Computed values

r2SCAN run on Zr2AsTe in P63/mmc finished: unit cell volume (8 atoms) = 182.0 Å³, volume per atom = 22.75 Å³
PBE run on NaVO3 in Pnma finished: unit cell volume (20 atoms) = 305.6 Å³
PET-OMAD-S+D3(BJ) (machine-learned potential) run on Na6Al2As3P in Cm (remark: doubtful: it relaxed to a cell whose proportions differ from the given one's by over 8%) finished: unit cell volume = 514.2 Å³, number of formula units Z = 2
r2SCAN run on Y2PtSn6 in Cmmm finished: unit cell volume = 452.0 Å³, number of formula units Z = 2